Calculated properties

With PBEsol, we obtain for LiBa2CuP2 (space group P-6m2) a lowest optical phonon at the zone centre (negative if imaginary) of 67.25 cm⁻¹, a mean lattice thermal conductivity at 300 K of 2.062 W/(m K), a lattice thermal conductivity across the c axis at 300 K of 1.968 W/(m K), a lattice thermal conductivity along the c axis at 300 K of 2.251 W/(m K) and a mean lattice thermal conductivity at 300 K with a single isotope of each element of 2.085 W/(m K).
Calculations on Hf₃CO₂ (space group Immm) ((001) plane strained biaxially by -2%) with CHGNet 0.3.0 (machine-learned potential) yield a lowest optical phonon at the zone centre (negative if imaginary) of 45.33 cm⁻¹.
Calculations on MoReS₃Se (space group P3m1) with r²SCAN+D3(BJ) yield a lowest optical phonon at the zone centre (negative if imaginary) of 28.75 cm⁻¹.
With HSE06, we obtain for RuAsSe (space group P21/c) (on the lattice of FeAsSe) a lowest optical phonon at the zone centre (negative if imaginary) of 128.7 cm⁻¹.
Calculations on Cd2SnO4 (space group C2/m) with PET-OMAD-S (machine-learned potential) yield a lowest optical phonon at the zone centre (negative if imaginary) of 71.65 cm⁻¹, a mean lattice thermal conductivity at 300 K of 5.488 W/(m K) and a mean lattice thermal conductivity at 300 K with a single isotope of each element of 5.542 W/(m K).
With r2SCAN, we obtain for VNbWC3 (space group I4mm) (+1.5% uniaxial strain along [100]) a lowest optical phonon at the zone centre (negative if imaginary) of 131.6 cm⁻¹.
With GFN1-xTB (tight binding), we obtain for AlGa₃P₄ (aluminum gallium phosphide) (space group P3m1) a lowest optical phonon at the zone centre (negative if imaginary) of 59.57 cm⁻¹.
With HSE06, we obtain for SnSi₃ (tin silicide) (space group Imm2) (+1.6% uniaxial strain parallel to [001]) a lowest optical phonon at the zone centre (negative if imaginary) of 51.28 cm⁻¹.
Calculations on YCs₂BiSeS₃ (space group Pm) with r2SCAN yield a lowest optical phonon at the zone centre (negative if imaginary) of 29.42 cm⁻¹, a mean electronic relative permittivity of 5.734 and a long-wavelength refractive index (mean over directions) of 2.395.
With LDA, we obtain for zinc tin diarsenide (space group R3m) a lowest optical phonon at the zone centre (negative if imaginary) of 46.87 cm⁻¹.
Calculations on AlSiS₃ (space group P3̄1m) (at the lattice parameters of InSiS₃) with HSE06+D3 yield a lowest optical phonon at the zone centre (negative if imaginary) of 130.8 cm⁻¹.
Calculations on NaPt₂Se₃ (sodium platinum selenide) (space group R3̄m) with PET-OMAD-S (machine-learned potential) yield a lowest optical phonon at the zone centre (negative if imaginary) of 61.06 cm⁻¹.
Calculations on TaNbCo₂Si₂ (tantalum niobium cobalt silicide) (space group P4̄m2) ((001) plane strained biaxially by -1.5%) with PBEsol yield a lowest optical phonon at the zone centre (negative if imaginary) of 151.6 cm⁻¹.
With PBEsol, we obtain for Ca₃SnF₂ (calcium tin fluoride) (space group Cmcm) ((001) plane strained biaxially by -0.8%) a lowest optical phonon at the zone centre (negative if imaginary) of 44.52 cm⁻¹.
With LDA, we obtain for SiBiTe₃ (space group P3̄1m) a lowest optical phonon at the zone centre (negative if imaginary) of 22.98 cm⁻¹.
Calculations on KInO₂ (potassium indium oxide) (space group P6₃/mmc) with N12 yield a lowest optical phonon at the zone centre (negative if imaginary) of 57.69 cm⁻¹, a mean electronic relative permittivity of 3.706, a long-wavelength refractive index (mean over directions) of 1.925 and a birefringence (extraordinary less ordinary index) of -0.175.